Simulation summary

[PBE0] K2MgF4 in I4/mmm: net moment = 0.00 μB/formula unit
[DFT-PBE] Co3FeSi4 in R3 (remark: other calculations of this phase find no net moment): total spin moment = 0.89 μB per formula unit